Simulation summary

We ran r²SCAN on La2TmCuS5 in Cmc2_1, No. 36 and found that its enthalpy of formation is -2.13 eV per atom.